r2SCAN+rVV10 predicts that Sc2NbPt6Ni3 (space group C2/m) has a unit cell volume of 347.5 Å³, a number of atoms in the cell of 24 and a volume per atom of 14.48 Å³. vdW-DF gives K5H4Br (space group R-3m) a volume of the unit cell (hexagonal axes) of 810.7 Å³, a number of formula units Z of 3 and a volume per atom of 27.02 Å³. GGA-PBE predicts that AlCs2F5 (space group P4/mmm) has a cell volume V (8 atoms) of 175.1 Å³. rVV10 predicts that RuI3 (space group R-3) has a cell volume V (hexagonal axes, 24 atoms) of 781.9 Å³. MACE-MPA-0 (machine-learned potential) predicts that Cr2HfSiC4 (space group P3m1) has a unit-cell volume of 92.78 Å³ and a number of formula units Z of 1. r²SCAN gives CuRhTi4 (space group Cmmm) a unit-cell volume (Z = 2) of 182.5 Å³. HSE gives Sn3Si3Ge2 (space group Cm) a volume of the conventional unit cell of 416.1 Å³ and a number of formula units Z of 2. GGA-PBEsol predicts that ZrNi3 (space group Pm-3m) has a unit-cell volume of 50.49 Å³ and a number of atoms in the cell of 4. r2SCAN+D3(BJ) predicts that MoWSe4 (space group Pmmn) has a conventional cell volume of 246.1 Å³ and a number of formula units Z of 2. r²SCAN predicts that LiRbO (space group Pnma) has a volume of the conventional unit cell of 202.4 Å³ and a number of atoms in the cell of 12. GGA-PBEsol gives AlIr2Nb (space group Fm-3m) a unit-cell volume of 240.7 Å³, a number of formula units Z of 4 and a volume per atom of 15.04 Å³. GGA-PBE predicts that K2OsCl4Br2 (space group Imm2) has a unit cell volume of 525.9 Å³ and a number of formula units Z of 2.